Computed values

According to HSE06 hybrid DFT, CaRhGa (space group P4/nmm) has a cell volume V of 128.4 Å³ and a number of formula units Z of 2.
At the r2SCAN meta-GGA level, orthorhombic GeOsS (space group Pmn2₁) shows a conventional cell volume of 96.36 Å³ and a number of formula units Z of 2.